* beta-osmium tetraphosphide (P-1, No. 2): r2SCAN energy spacing of the two uppermost valence bands 0.23 eV
* barium pyrosulfate (P-1, No. 2): r2SCAN energy spacing of the two uppermost valence bands 0.04 eV
* Cs3Sr2I2Cl5 (I4/mmm, No. 139): r2SCAN+rVV10 energy spacing of the two uppermost valence bands 0.00 eV
* AgMgF3 (Pnma): r2SCAN energy spacing of the two uppermost valence bands 0.00 eV